First-principles data

O8 P2 W1 (space group No. 12); GW (G₀W₀@r2SCAN); calculated minimum direct energy gap: 4.79 eV; quasi-particle pole strength at the valence band top: 0.77; quasi-particle pole strength at the conduction band bottom: 0.80; calculated E$_g$^SOC: 4.76 eV; calculated direct gap E$_g$,dir with spin-orbit coupling included: 4.78 eV
B4 Ti1 V2 (space group No. 71); r²SCAN; nearest-neighbour B–B distance: 1.76 Å; nearest-neighbour bond length d(V–B): 2.24 Å; nearest-neighbour bond length d(Ti–B): 2.33 Å
Br5 Cl1 Na6 (space group No. 12); HSE; calculated minimum direct energy gap: 5.56 eV; calculated E$_g$^SOC: 5.39 eV; calculated direct gap E$_g$,dir with spin-orbit coupling included: 5.39 eV
NdB$_6$(111) covered by Zr(0001); r2SCAN+rVV10; work of separation: 3.09 J/m2; d$_{min}$ (film–substrate): 2.33 Å; junction contact potential: 0.282 eV
Lu2Sn2O7 (space group Fd-3m); r²SCAN; electronic contribution to the dielectric constant from r2SCAN: 4.06
Co1 Ru1 Zr2 (space group No. 225); r²SCAN; bare intraband plasma frequency ħω_p: 4.26 eV; lowest plasmon energy: 13.45 eV; absorptance averaged over the solar spectrum in the opaque limit: 47 %; daylight transmittance of a 10 nm film: 22 %; mean imaginary part of the interband dielectric function from 800 to 2500 nm: 23
Al1 N2 W1 (space group No. 156), neutral W-on-Al antisite (site 1 of 2), 32-atom cell; HSE; density of electronic states g(E) within roughly 0.4 eV on either side of the Fermi level: 0.149 states/eV per atom
SrRuO$_3$(100) on top of cubic LaAlO$_3$(110); r2SCAN+rVV10 with HSE06 band edges (remark: this method failed a lab check: a barrier's change between two metals on one substrate); electron barrier height: 2.44 eV; hole barrier height: 2.43 eV
Ag5 Ce1 Ra2 S6 (space group No. 12); r²SCAN; zz component of the Ra electric-field-gradient tensor in its principal axis system: 4.96 ×10²¹ V/m²; EFG asymmetry parameter η at the Ra site: 0.44
In3 Ir1 Y8 (space group No. 186); r²SCAN; average Bader charge of Y: 1.37 e; average Bader charge of Ir: -3.63 e; average Bader charge of In: -2.45 e
C$_{14}$H$_{14}$ClN (space group No. 2); r2SCAN+rVV10; bulk elastic modulus: 12 GPa
Ba4 O6 Zr1 (space group No. 167); r2SCAN0; magnetic moment per atom: 0.00 μB/atom